Calculated properties

We ran DFT (PBEsol) on CuGaHf [Immm] and found that its calculated E_gap is 0.00 eV.